Simulation summary

Compound; Space group; Theory; Result
scandium tin silicide (Sc6Sn2Si); P-62m; PET-OMAD-S (machine-learned potential); "conventional cell volume (Z = 1) 195.6 Å³; volume per atom 21.73 Å³"
AuCuAl; Ama2; EAM (force field); "conventional cell volume 184.9 Å³; number of atoms in the cell 12"
rubidium silver platinum bromide (Rb2AgPtBr6); P-1; HSEsol; conventional cell volume (10 atoms) 297.7 Å³
lanthanum titanium niobium oxide (LaTiNbO6); Pc; r²SCAN; "conventional cell volume 456.5 Å³; number of atoms in the cell 36"